Cu6MgO7 in No. 12 was studied in LDA (remark: doubtful), where its cell volume (28 atoms) equals 248.4 Å³. Within GFN1-xTB (tight binding), O3Ti2 in No. 166 (remark: doubtful: it relaxed to a cell whose proportions differ from the given one's by over 8%) is found to have a volume of the conventional unit cell (hexagonal axes, 15 atoms) of 311.9 Å³. Within r2SCAN+rVV10, Cl3I3Zr2 in No. 38 is found to have a volume of the unit cell of 542.6 Å³ and a number of atoms in the cell of 16. Within r2SCAN+U, HfO5Ti2 in No. 63 is found to have a unit cell volume (Z = 4) of 408.3 Å³. HfTiN2 in P4/mmm was studied in PBE, where its unit cell volume equals 42.91 Å³ and its number of formula units Z equals 1. Cu4Ni2Sb3Sn3 in No. 155 was studied in LDA, where its unit cell volume (hexagonal axes, Z = 3) equals 631.3 Å³. Within r2SCAN+U+rVV10, S3Zr in No. 11 is found to have a unit cell volume of 167.4 Å³ and a number of atoms in the cell of 8. AgCa2Rh in No. 225 was studied in r²SCAN, where its unit cell volume (16 atoms) equals 350.7 Å³.